Na3SbS4 (#121); r2SCAN+rVV10; net moment 0.00 μB/formula unit
GdHf16V(CN2)9N18 (P3); r²SCAN (remark: the magnetic order is undecided); net magnetic moment 7.00 μB per formula unit
V2FeBe3 (P63/mmc); r²SCAN; net moment 0.00 μB per formula unit
Fe9Se4S4 (#139); SOGGA (remark: doubtful; another spin order may be lower); net magnetic moment per formula unit 9.04 μB